r²SCAN+rVV10 gives orthorhombic Cs₂NiTe₂ (No. 55) a total magnetic moment of 0.00 μB/formula unit.
GGA-PBEsol gives cubic PtMn₃ (No. 221) a total magnetic moment of 1.86 μB/formula unit.
r²SCAN predicts that orthorhombic Rb₃LuGe₃O₉ (No. 19) has a total magnetic moment of 0.00 μB/formula unit.
WC gives rhombohedral ScMn₃S₄ (No. 166) a total magnetic moment of 0.00 μB/formula unit.
optB86b-vdW predicts that hexagonal NbMoSe₄ (No. 187) has a total magnetic moment of 0.00 μB/formula unit.
r²SCAN predicts that monoclinic Ni₂RhCu₃ (No. 11) has a total magnetic moment of 1.81 μB/formula unit.
PBE+U predicts that EuNi3In6 (Pmmn) (remark: another spin order may be lower) has a total magnetic moment of 7.09 μB/formula unit.
r²SCAN predicts that tetragonal Pd₅Pb₂ (No. 123) has a total magnetic moment of 0.00 μB/formula unit.
r²SCAN gives tetragonal CaCeN₂ (No. 141) a total magnetic moment of 0.00 μB/formula unit.
GGA-PBEsol predicts that TiAuCu2 (P4/mmm) has a total magnetic moment of 0.48 μB/formula unit.
r²SCAN predicts that Ti6Si8SbSe (Imm2) has a total magnetic moment of 0.00 μB/formula unit.
r²SCAN gives hexagonal Na₂Li₉Ti₁₉WB₄₈ (No. 191) a total magnetic moment of 0.00 μB/formula unit.